r²SCAN+rVV10 gives rhombohedral Cs3Y2Br9 (cesium yttrium bromide) (R-3c, rhombohedral) a hole mass (in the ab plane) of 1.8 m_e and a hole mass (along c) of 2.4 m_e.